{"formula": "CaPbF4", "sg": "I41/amd", "xc": "r²SCAN", "mass per unit volume [g/cc]": 5.84, "E_coh [eV per atom]": 4.78}
{"formula": "silicon-doped AlGaN alloy (30% Al, doping level 10^19.25 cm^-3, growth conditions T = 1200 °C and Δμ(N) = −1 eV)", "xc": "HSE (32% exact exchange) defect energies with charge neutrality", "remark": "the most electrons that any dose of the donor gives", "log10 doping limit (cm⁻³)": 19.76}